MnCo2Ge2 (P-3m1) by r2SCAN → ρ 7.91 g/cm3, E_hull (compound itself excluded from the hull) 140 meV/atom, cohesive energy (E_coh) 4.17 eV/atom, total DOS at the Fermi energy 0.50 per eV per atom
rhombohedral Al₄GeC₂ (R3̄m) by r2SCAN → ρ 3.40 g/cm3, E_hull (compound itself excluded from the hull) 112 meV/atom, cohesive energy (E_coh) 4.82 eV/atom, total DOS at the Fermi energy 0.11 per eV per atom
rhombohedral ordered CoGa₀.₇₅Al₀.₂₅ (R3̄m) by r2SCAN → ρ 8.567 g/cm3, average distance from each atom to its closest neighbor 2.447 Å, a-axis length 4.014 Å, c-axis lattice parameter 19.66 Å, mean distance d_avg of the 8 nearest atoms from the Al site 2.460 Å
tetragonal AuCu₃Sr₂As₄ (P4̄m2) by r2SCAN → ρ 7.37 g/cm3
SbSeS glass (atomic ratio Sb:Se:S = 28:52:20) by r²SCAN+rVV10 → mass density 4.663 g/cm3, mean bond length ⟨d⟩ 2.546 Å
NiCoSi glass (atomic ratio Ni:Co:Si = 70:21:9) by r2SCAN (remark: a learned potential made the glass) → mass density 8.548 g/cm3, ⟨CN⟩ 12.089, mean bond length ⟨d⟩ 2.468 Å, formation energy E_f -0.012 eV/atom
rhombohedral PbGeSi₈ (R3m) by r2SCAN → ρ 3.808 g/cm3, average distance from each atom to its closest neighbor 2.385 Å, a-axis length 3.952 Å, c-axis lattice parameter 48.79 Å, mean distance d_avg of the 4 nearest atoms from the Pb site 2.578 Å
LiBe2AlO4 (P3m1) by r2SCAN → ρ 3.22 g/cm3, E_hull (compound itself excluded from the hull) 41 meV/atom, cohesive energy (E_coh) 5.95 eV/atom
GeSiSeS glass (atomic ratio Ge:Si:Se:S = 5:26:56:13) by r²SCAN+rVV10 (remark: a learned potential made the glass) → mass density 3.21 g/cm3
GaGeSbSe glass (atomic ratio Ga:Ge:Sb:Se = 6:25:14:55) by r²SCAN+rVV10 (remark: a learned potential made the glass) → mass density 4.869 g/cm3, Young's modulus E 24.4 GPa, ⟨CN⟩ 2.87, mean bond length ⟨d⟩ 2.519 Å, formation energy E_f -0.216 eV/atom
Nb4C3N (R-3m) by LDA → ρ 8.19 g/cm3, E_hull (compound itself excluded from the hull) 12 meV/atom, total DOS at the Fermi energy 0.30 per eV per atom
Ta–Te–O glass (16.5 at.% Ta, 14.1 at.% Te and 69.4 at.% O) by r²SCAN+rVV10 (remark: a learned potential made the glass) → mass density 6.419 g/cm3, Young's modulus E 63.938 GPa, average cation coordination number 4.884, mean bond length ⟨d⟩ 1.956 Å, formation energy E_f -2.203 eV/atom